First-principles data

AlGaP2 in P3m1, trigonal; PET-MAD-S 1.6 (machine-learned potential); cell volume V (4 atoms) 81.72 Å³